PBE0 gives alpha-gadolinium metaborate a magnetic moment per formula unit of 7.0 μB.